DFT results

Cs2 Sn1 Zn1 in I4/m | r2SCAN | volumetric mass density 3.91 g/cm^3 | energy relative to competing phases 55 meV atom⁻¹ | cohesive energy E_c 1.73 eV/atom
Cr1 F3 Fe1 O3 in C2/m | PBE | volumetric mass density 2.26 g/cm^3 | energy relative to competing phases 1 meV atom⁻¹ | cohesive energy E_c 4.66 eV/atom
La1 O6 Rb1 Ti2 in Pmm2 | r2SCAN | volumetric mass density 5.61 g/cm^3 | cohesive energy E_c 6.41 eV/atom
Cd1 Rb1 Sb1 in P6_3/mmc | r2SCAN | volumetric mass density 4.72 g/cm^3 | cohesive energy E_c 1.97 eV/atom
Cs1 Te2 Y1 in P3m1 | r²SCAN+rVV10 | volumetric mass density 5.09 g/cm^3 | energy relative to competing phases 7 meV atom⁻¹ | cohesive energy E_c 4.20 eV/atom
LiAgO2 in C2/m | r2SCAN | volumetric mass density 5.64 g/cm^3 | energy relative to competing phases 36 meV atom⁻¹ | cohesive energy E_c 3.39 eV/atom
Cd1 O4 Tc2 in Fd-3m | r2SCAN | volumetric mass density 7.05 g/cm^3 | energy relative to competing phases 224 meV atom⁻¹ | cohesive energy E_c 4.78 eV/atom | DOS(E_F) 0.64 per eV per atom
C1 O3 Sr1 in P2_1/m | r2SCAN | volumetric mass density 3.68 g/cm^3 | cohesive energy E_c 6.03 eV/atom [lab value: C1 O3 Sr1 (strontianite, Pnma): density 3.72 g/cm³ (298 K)]
α-PdCl2 in Pnnm | r²SCAN+rVV10 | volumetric mass density 4.38 g/cm^3 | energy relative to competing phases 36 meV atom⁻¹ | cohesive energy E_c 3.03 eV/atom [lab value: density 4 g/cm³ (rhombic); PdCl2 (phase not stated): cohesive energy 2.83 eV per atom (heats of formation)]
Eu4 Li1 Mg1 N2 in R-3m | r2SCAN | volumetric mass density 5.54 g/cm^3 | energy relative to competing phases 34 meV atom⁻¹ | cohesive energy E_c 3.36 eV/atom | DOS(E_F) 0.99 per eV per atom
ordered Sr0.25Ca0.75O in Pm-3m | r2SCAN | volumetric mass density 3.83 g/cm^3 | energy relative to competing phases 45 meV atom⁻¹ | cohesive energy E_c 5.54 eV/atom
B1 Ba1 Rh2 Zn2 in P4/mmm | r2SCAN | volumetric mass density 7.52 g/cm^3 | cohesive energy E_c 4.15 eV/atom | DOS(E_F) 0.31 per eV per atom
F4 Fe1 Rb1 in P4/mbm | r²SCAN+U | volumetric mass density 3.89 g/cm^3 | energy relative to competing phases 7 meV atom⁻¹
Mg1 O1, biaxially strained by -1% in the (001) plane | PBEsol | volumetric mass density 3.621 g/cm^3 | mean nearest-neighbour (NN) spacing 2.087 Å | shortest O–X distance (X in the first shell) 2.087 Å | distance from oxygen to the furthest atom in its first coordination sphere 2.122 Å | perpendicular strain ε_⊥ along the (001) normal 0.635 % [lab value: unstrained Mg1 O1 (periclase, Fm-3m): density 3.6 g/cm³ (specific gravity)]
F7 Fe1 Mn1 Na1 in C2/c | r²SCAN+U | volumetric mass density 3.13 g/cm^3
Al9 Ir3 Th2 in Cmcm | r2SCAN | volumetric mass density 8.89 g/cm^3 | energy relative to competing phases -118 meV atom⁻¹ | cohesive energy E_c 5.58 eV/atom | DOS(E_F) 0.02 per eV per atom